Calculations on tetragonal VNi7Sb2As2 (I4/mmm) with r2SCAN meta-GGA yield a unit-cell volume of 362.2 Å³ and a number of formula units Z of 2. Calculations on orthorhombic WMoRhPt (Pmmm) with DFT (PBEsol) yield a unit-cell volume of 58.58 Å³ and a number of atoms in the cell of 4. Calculations on CeMg2Si2-type BaPd2As2 with PET-OMat-S (machine-learned potential) (remark: doubtful: it relaxed to a cell whose proportions differ from the given one's by over 8%) yield a unit-cell volume of 113.9 Å³ and a number of atoms in the cell of 5. Calculations on trigonal barium cuprate (BaCuO2) (P3_121) with DFT (PBEsol) yield a unit-cell volume of 190.2 Å³ and a number of atoms in the cell of 12. Calculations on tetragonal GeSi3 (I-42d) with r2SCAN meta-GGA yield a unit-cell volume of 331.5 Å³, a number of atoms in the cell of 16 and a volume per atom of 20.72 Å³. With r2SCAN meta-GGA, we obtain for hexagonal Cu3S4 (P6_3/m) a unit-cell volume of 294.1 Å³ and a number of formula units Z of 2. With r²SCAN+rVV10, we obtain for monoclinic C5FeS5 (C2/c) a unit-cell volume (44 atoms) of 987.5 Å³. Calculations on AlB2-type hafnium diboride with optB88-vdW yield a unit-cell volume of 29.80 Å³ and a number of atoms in the cell of 3. Calculations on orthorhombic Si2CGe (Fmm2) with HSE06 hybrid DFT yield a unit-cell volume of 260.6 Å³ and a number of formula units Z of 4. Calculations on rhombohedral MnSb7 (R-3m) with r2SCAN meta-GGA yield a unit-cell volume (hexagonal axes) of 667.7 Å³ and a number of formula units Z of 3. With DFT (PBEsol), we obtain for triclinic Cu2InGaTe2Se2 (P1) a unit-cell volume of 202.6 Å³, a number of formula units Z of 1 and a volume per atom of 25.33 Å³. With r2SCAN meta-GGA, we obtain for monoclinic Li6BrCl5 (C2/m) a unit-cell volume of 416.9 Å³ and a number of formula units Z of 2. With PET-MAD-S 1.6 (machine-learned potential), we obtain for Zn4SeO3 (P-43m) a unit-cell volume of 112.1 Å³ and a number of formula units Z of 1. With PET-MAD-S 1.6 (machine-learned potential), we obtain for triclinic Al5GaN5As (P1) a unit-cell volume of 146.3 Å³, a number of atoms in the cell of 12 and a volume per atom of 12.19 Å³. Calculations on NiAs-type niobium monosulfide with DFT (PBEsol) yield a unit-cell volume of 60.41 Å³, a number of atoms in the cell of 4 and a volume per atom of 15.10 Å³. With r²SCAN+rVV10, we obtain for corundum (alumina) a unit-cell volume (hexagonal axes) of 253.8 Å³ and a number of formula units Z of 6. With Stillinger-Weber (force field), we obtain for Hg2Zn2SSe3 (R3m) a unit-cell volume (hexagonal axes, 24 atoms) of 588.6 Å³. Calculations on monoclinic Hf8W2Mo3Re10Zn (C2/m) with DFT (PBEsol) yield a unit-cell volume (48 atoms) of 817.4 Å³. With PET-OMat-S (machine-learned potential), we obtain for tetragonal Hf4Mn (I4/m) a unit-cell volume (Z = 2) of 198.0 Å³. Calculations on hexagonal TiAgPt2 (P-6m2) with PET-OMat-S (machine-learned potential) yield a unit-cell volume (Z = 1) of 64.88 Å³. With r2SCAN meta-GGA, we obtain for CsCaCO3F (P-6m2) a unit-cell volume (Z = 1) of 113.5 Å³. With DFT-LDA, we obtain for h-boron nitride a unit-cell volume (Z = 2) of 35.00 Å³. With DFT (PBEsol), we obtain for orthorhombic WMo (Cmme) a unit-cell volume of 124.1 Å³ and a number of formula units Z of 4. With r2SCAN meta-GGA, we obtain for monoclinic Cs2CuO3 (C2/m) a unit-cell volume of 573.6 Å³ and a number of formula units Z of 4. Calculations on Mg2(PO4)(OH) (P-1) with DFT (PBE) yield a unit-cell volume of 202.3 Å³, a number of atoms in the cell of 18 and a volume per atom of 11.24 Å³. Calculations on PbO (P63mc) with rev-vdW-DF2 yield a unit-cell volume (Z = 4) of 184.1 Å³ and a volume per atom of 23.01 Å³. Calculations on tetragonal CrIr2Rh (I-4m2) with r2SCAN meta-GGA yield a unit-cell volume (8 atoms) of 109.4 Å³. With LAK, we obtain for tetragonal lithium nickel oxide (LiNiO2) (P4/mmm) a unit-cell volume (Z = 1) of 31.75 Å³ and a volume per atom of 7.937 Å³. Calculations on monoclinic Hf3Zr3Si2O16 (C2) with MACE-MPA-0+D3(BJ) (machine-learned potential) yield a unit-cell volume (48 atoms) of 516.9 Å³ and a volume per atom of 10.77 Å³. With HSE06 hybrid DFT, we obtain for tetragonal Cs8K4SiTe3F10 (I4/mmm) a unit-cell volume (52 atoms) of 1530 Å³. With CHGNet 0.3.0+D3(BJ) (machine-learned potential), we obtain for tetragonal Hf3ZrSi4S4 (I4mm) a unit-cell volume (24 atoms) of 394.3 Å³. With MS2, we obtain for cubic LiAlSi (F-43m) a unit-cell volume of 206.0 Å³ and a number of atoms in the cell of 12.